- Ti$_{5}$Ge$_{3}$ (space group #193): HSE06 magnetic moment per formula unit 0.00 μB
- La2NiSnO6 (space group P21/c): PBE+U (remark: other calculations of this phase find no net moment) total magnetic moment 2.0 μB/formula unit
- SnIr$_{2}$Te$_{2}$S (space group #4): r²SCAN+rVV10 total spin moment 0.00 μB per formula unit
- Fe$_{2}$CoNiB$_{2}$ (space group #42): GGA-PBE (remark: another spin order may be lower) magnetic moment 4.92 μB per formula unit
- FeUBr$_{6}$ (space group #12): r²SCAN+U+rVV10 magnetic moment 0.00 μB per formula unit
- Co$_{4}$AuAl$_{5}$ (space group #123): r²SCAN total magnetic moment 0.00 μB/formula unit
- LaMnON (space group Pmmn): r²SCAN net moment per formula unit 0.00 μB
- NbFe$_{4}$Co (space group #216): LDA total spin moment per formula unit 7.11 μB
- Mg$_{6}$As (space group #2): r²SCAN total spin moment 0.00 μB/formula unit
- Na$_{4}$AgBr$_{5}$ (space group #166): r²SCAN+rVV10 net moment per formula unit 0.00 μB
- Co$_{6}$Ge$_{2}$B (space group #38): r²SCAN magnetic moment 0.00 μB per formula unit
- TaNi$_{6}$Ga (space group #123): GGA-PBEsol net moment per formula unit 0.00 μB
- Fe$_{2}$MnGa (space group #225): r²SCAN (remark: in its own antiferromagnetic order) magnetic moment per formula unit 0.00 μB
- Cr2Fe5 (space group I4/mmm): r²SCAN-L (remark: other calculations of this phase find no net moment) net moment 11.02 μB/formula unit
- HfRhAs (space group #186): r²SCAN total magnetic moment per formula unit 0.00 μB
- pyrochlore Gd$_{2}$Hf$_{2}$O$_{7}$: r²SCAN magnetic moment 0.00 μB per formula unit